DFT results

Calculations on the MoₓW₁₋ₓTe₂ (x = 0.5)/PtSe₂ vdW heterojunction with r2SCAN+rVV10 with HSE06 band edges (remark: this method failed a lab check: barrier for holes) yield a barrier height for holes going from PtSe₂ to Mo₀.₅W₀.₅Te₂ of -0.782 eV.
With r2SCAN + spin-orbit coupling, we obtain for holes in cubic Ag₃(SeO₄)F [P-43m] (remark: The undoped crystal's own electrons and holes change the coefficient by 10 μV/K or more up to 10¹⁸ per cm³ at 600 K and up to 10²⁰ at 900 K, and the second set's often at heavier doping and lower temperature too. Those values, of which some even have their sign reversed, hang on the gap, and on giving electrons and holes the same relaxation time. r2SCAN usually makes a gap too narrow. HSE06 gives these bands a gap of 1.97 eV) a S at carrier concentration 1e+18 cm⁻³ and T = 600 K of 361 μV K⁻¹, a S at carrier concentration 1e+19 cm⁻³ and T = 600 K of 592 μV K⁻¹, a S at carrier concentration 1e+20 cm⁻³ and T = 600 K of 402 μV K⁻¹ and a S at carrier concentration 1e+21 cm⁻³ and T = 600 K of 220 μV K⁻¹.